Calculated properties

AlSi2TaO8 [I-4m2, no. 119] by GGA-PBEsol => unit cell volume 233.8 Å³, number of atoms in the cell 24, volume per atom 9.743 Å³
In6O8(O2) [P2_1/c, no. 14] by r²SCAN => unit cell volume 818.6 Å³, number of atoms in the cell 64
lanthanum lutetium oxide [P-6m2, no. 187] by r2SCAN+D3(BJ) => unit cell volume 99.22 Å³, number of atoms in the cell 5, volume per atom 19.84 Å³
Pb4TeSSe2 [I4/mmm, no. 139] by revPBE => unit cell volume 503.2 Å³, number of atoms in the cell 16
BaPdGe [P213] by r²SCAN => unit cell volume (Z = 4) 315.4 Å³, volume per atom 26.28 Å³
Sc9Hf2Zr [Immm] by MACE-MPA-0 (machine-learned potential) => unit cell volume 565.9 Å³, number of atoms in the cell 24
monoclinic chromic chloride by vdW-DF => unit cell volume (16 atoms) 386.6 Å³
half-Heusler MgCuBi by PW91 => unit cell volume (12 atoms) 266.0 Å³
Li2CaTiO4 [I-42m, no. 121] by rigid-ion Morse (force field) => unit cell volume 182.3 Å³, number of atoms in the cell 16, volume per atom 11.39 Å³
Mg3Hf2TiIr3Ga3 [Imm2, no. 44] by HSE => unit cell volume (Z = 2) 377.7 Å³, volume per atom 15.74 Å³
ScCu4ZnAl2 [P4/mmm, no. 123] by r2SCAN+SOC => unit cell volume (8 atoms) 110.6 Å³
LaY4 [I4/m, no. 87] by r²SCAN => unit cell volume 341.2 Å³, number of atoms in the cell 10, volume per atom 34.12 Å³
La2MgTiO6 [P21/c] by GGA-PBE => unit cell volume 250.0 Å³, number of formula units Z 2
ZrAuGe2 [P4/nmm, no. 129] by GGA-PBEsol => unit cell volume 141.3 Å³, number of formula units Z 2
double perovskite LiBa2ReO6 by vdW-DF3-opt2 => unit cell volume (40 atoms) 535.2 Å³
CaZrPb2O6 [F-43m, no. 216] by SevenNet-l3i5 (machine-learned potential) => unit cell volume 603.1 Å³, number of formula units Z 4